Calculated properties

When LiZn₂ReN₄ (space group Pmn2₁) is calculated with DFT-r2SCAN, the electron effective mass for density of states calculations is 2.7 m₀, the NC (300 K) is 1.1e+20 cm⁻³, the energy separation to the next conduction band is 0.00 eV, the hole effective mass is 1.5 m₀, the hole DOS effective mass is 1.6 m₀ and the VB effective density of states at 300 K is 4.9e+19 cm⁻³.
We ran DFT-r2SCAN on Ba₂AcSbO₆ (space group C2/m) and found that its electron effective mass for density of states calculations is 0.42 m₀, its NC (300 K) is 6.7e+18 cm⁻³, its energy separation to the next conduction band is 0.59 eV, its hole effective mass is 4.4 m₀, its hole DOS effective mass is 7.2 m₀ and its VB effective density of states at 300 K is 4.8e+20 cm⁻³.
We ran r²SCAN+U on NaMn(AsO₄)(CO₃) (space group P2₁) and found that its electron effective mass for density of states calculations is 4.8 m₀, its NC (300 K) is 2.6e+20 cm⁻³, its energy separation to the next conduction band of the same spin is 0.06 eV, its hole effective mass is 14 m₀, its hole DOS effective mass is 11 m₀ and its VB effective density of states at 300 K is 8.7e+20 cm⁻³.
When BaGa2Te4 (space group I422) is calculated with r²SCAN+rVV10, the electron effective mass for density of states calculations is 0.24 m₀, the NC (300 K) is 3e+18 cm⁻³, the energy separation to the next conduction band is 2.10 eV, the hole effective mass is 0.62 m₀, the hole DOS effective mass is 0.98 m₀ and the VB effective density of states at 300 K is 2.4e+19 cm⁻³.
When Hg₃Se₂F₂ (space group I2₁3) is calculated with DFT-r2SCAN, the electron effective mass for density of states calculations is 0.27 m₀, the NC (300 K) is 3.5e+18 cm⁻³, the energy separation to the next conduction band is 1.21 eV, the hole effective mass is 3.5 m₀, the hole DOS effective mass is 12 m₀ and the VB effective density of states at 300 K is 1e+21 cm⁻³.
When Sr₂LaFe₃O₉ (space group P3̄m1) is calculated with r²SCAN+U, the electron effective mass for density of states calculations is 0.97 m₀, the NC (300 K) is 2.4e+19 cm⁻³, the energy separation to the next conduction band of the same spin is 1.18 eV, the hole effective mass is 2.7 m₀, the hole DOS effective mass is 8.3 m₀ and the VB effective density of states at 300 K is 6e+20 cm⁻³.
When Cs3GdF6 (space group I4/m) is calculated with DFT-r2SCAN, the electron effective mass for density of states calculations is 0.35 m₀, the NC (300 K) is 5.2e+18 cm⁻³, the energy separation to the next conduction band of the same spin is 0.15 eV, the energy distance to the bottom of the conduction band of opposite spin is 0.05 eV, the hole effective mass is 9.1 m₀ and the hole DOS effective mass is 23 m₀.
We ran r²SCAN+U on K2WF6 (space group C2/m) and found that its electron effective mass for density of states calculations is 14 m₀, its NC (300 K) is 1.3e+21 cm⁻³, its energy separation to the next conduction band of the same spin is 0.99 eV, its hole DOS effective mass is 24 m₀, its VB effective density of states at 300 K is 3e+21 cm⁻³ and its energy separation to the next valence band of the same spin is 0.07 eV.